r2SCAN predicts that RuMgGe (I4mm) has an interband ε_2 at 3 eV of 20 and an interband ε_2 at 5 eV of 18.
r2SCAN gives Zn7Ag3Cu2 (P2/m) an interband ε_2 at 3 eV of 10 and an interband ε_2 at 5 eV of 3.3.
r2SCAN predicts that Au3PtMg4 (P4/mmm) has an interband ε_2 at 3 eV of 3.8 and an interband ε_2 at 5 eV of 2.5.
r2SCAN predicts that Ni6WTi (P-6m2) has an interband ε_2 at 0.5 eV of 37, an interband ε_2 at 0.75 eV of 35, an interband ε_2 at 1 eV of 39, an interband ε_2 at 1.25 eV of 41, an interband ε_2 at 1.5 eV of 43 and an interband ε_2 at 2 eV of 44.